DFT results

gray tin (Sn) / r2SCAN / unit cell volume (8 atoms) 283.3 Å³
chalcopyrite ZnSnSb₂ / PET-OMat-S (machine-learned potential) / unit cell volume 525.2 Å³ / number of atoms in the cell 16
fluorite-type SrCl₂ / TPSS / unit cell volume (Z = 4) 346.6 Å³
In₃O₃(BO₃) (P6₃/m) / r2SCAN / unit cell volume (20 atoms) 256.8 Å³
BiHg₄S₂Cl₅ (P2₁) / HSE06+D3 / unit cell volume 665.5 Å³ / number of atoms in the cell 24
ZnTe (R3m) / PBEsol / unit cell volume (hexagonal axes, 36 atoms) 1004 Å³
HfTa (Pm-3m) / r2SCAN-L / unit cell volume (Z = 1) 39.99 Å³ / volume per atom 19.99 Å³
CoPd₂Cl₆ (C2/m) / r2SCAN+U / unit cell volume 411.3 Å³ / number of formula units Z 2
MgAl₂ZrO₆ (P4/mmm) / PBEsol / unit cell volume 94.66 Å³ / number of formula units Z 1 / volume per atom 9.466 Å³
CrAlP₂ (I-42d) / PBE / unit cell volume (16 atoms) 325.6 Å³
CsNa₂AsO₄ (I-42m) / optB88-vdW / unit cell volume (Z = 2) 273.4 Å³
AlU₃O₆(OH)₆ (R-3) / r2SCAN+U / unit cell volume (hexagonal axes, 66 atoms) 783.4 Å³
Mg₂Ga₂Sn₃ (P-1) / r2SCAN / unit cell volume (Z = 1) 166.6 Å³
W2O2I5Br3 (P1) / vdW-DF2 / unit cell volume 399.2 Å³ / number of atoms in the cell 12 / volume per atom 33.27 Å³
Ta₂NbAsC₂ (Pm) / PET-OMAD-S (machine-learned potential) / unit cell volume 85.23 Å³ / number of atoms in the cell 6
GeAsS₃ (C2/m) / rev-vdW-DF2 / unit cell volume 458.6 Å³ / number of formula units Z 4 / volume per atom 22.93 Å³
TiMoN2 (P-6m2) / MACE-MPA-0 (machine-learned potential) / unit cell volume 44.93 Å³ / number of atoms in the cell 4
PrCo4B4 (P42/n) / r2SCAN / unit cell volume 187.2 Å³ / number of formula units Z 2 / volume per atom 10.40 Å³
InSi₅₄As₁₈ (P-3m1) / r2SCAN / unit cell volume 1669 Å³ / number of formula units Z 1
Co₃Si (P6₃/mmc) / r2SCAN+rVV10 / unit cell volume (Z = 2) 80.45 Å³
CdBe₄S₃Se₂ (R3m) / PET-MAD-S 1.6 (machine-learned potential) / unit cell volume (hexagonal axes, Z = 3) 524.9 Å³
Al3B2Sb5 (Imm2) / PET-OMat-S (machine-learned potential) / unit cell volume (20 atoms) 500.1 Å³
SnCl4 (P-43m) / r2SCAN+D3(BJ) (remark: doubtful: two programs disagree under rev-vdW-DF2) / unit cell volume (5 atoms) 149.6 Å³
LuGa2AlS6 (R3) / PET-MAD-S 1.6 (machine-learned potential) / unit cell volume (hexagonal axes, 30 atoms) 578.5 Å³
CeVAsO (P4/nmm) / r2SCAN / unit cell volume (Z = 2) 136.8 Å³
Bi₄S₃Se₃ (Pmc2₁) / r2SCAN / unit cell volume 552.1 Å³ / number of formula units Z 2
TiSe₂I₂ (C2/m) / rVV10 / unit cell volume (20 atoms) 610.5 Å³
TiPdPt6 (C2/m) / EAM (force field) / unit cell volume 242.9 Å³ / number of atoms in the cell 16
HfZrN (Pmn21) / PBE / unit cell volume 95.32 Å³ / number of atoms in the cell 6
Ruddlesden–Popper Sr3Ti2O7 (I4/mmm) / PBE / unit cell volume (24 atoms) 316.6 Å³ / volume per atom 13.19 Å³
TaRh6In5 (Cmmm) / r2SCAN / unit cell volume 393.4 Å³ / number of atoms in the cell 24
Nb₂GeAs₃ (P-4m2) / HSE06 / unit cell volume 102.3 Å³ / number of atoms in the cell 6